| Formula | Space group | Theory | Drude plasma energy ħΩ_p [eV] | Root-mean-square Fermi velocity [×10⁵ m/s] | Product of resistivity and mean free path [×10⁻¹⁶ Ω m²] | Smallest principal plasma frequency [eV] | Largest principal plasma frequency [eV] | Electrical resistivity times electron mean free path (ρ·λ) for transport along the best axis [×10⁻¹⁶ Ω m²] |
|---|---|---|---|---|---|---|---|---|
| ZrCo<sub>2</sub>Sn<sub>2</sub> | Pmmn, no. 59 | r²SCAN | 2.89 | 4.22 | 27.2 | 0.72 | 3.73 | 16.0 |